First-principles data

formula, space group, functional, result
PdAlCr4S8, "I-4m2, no. 119", r2SCAN and PBEsol+U, elastic constant (C11) 164 GPa; elastic constant (C12) 72.7 GPa; elastic constant (C13) 69.1 GPa; elastic constant (C33) 128 GPa; elastic constant (C44) 41.5 GPa; elastic constant (C66) 43.6 GPa
Y5ScS6, "C2/m, no. 12", r²SCAN, elastic constant (C11) 162 GPa; elastic constant (C12) 55.9 GPa; elastic constant (C13) 81.2 GPa; elastic constant (C22) 164 GPa; elastic constant (C23) 81.8 GPa; elastic constant (C33) 137 GPa
ZrTiZnN, "Cmcm, no. 63", r²SCAN, elastic constant (C44) 97.3 GPa; elastic constant (C55) 112 GPa; elastic constant (C66) 121 GPa
KMn2O4, P-1, r2SCAN+U, elastic constant (C45) 1.4 GPa; elastic constant (C46) 3.5 GPa; elastic constant (C56) 4.8 GPa